Within r²SCAN, V3AlC2 (P63/mmc) is found to have a phonon energy at 50% accumulation of the 77 K electrical resistivity of 28 meV.